HSE06 run on Ca₀.₆₅Ba₀.₃₅WO₄ in C2/c, #15, random solid solution finished: gaps to the conduction edge at other points (zone-boundary point k = (0, 0, 1)) = 6.01 eV, gaps to the conduction edge at other points (near k = (0.4, 0.37, 1)) = 6.08 eV, gaps to the conduction edge at other points (near k = (0.3, 0.06, 1)) = 6.16 eV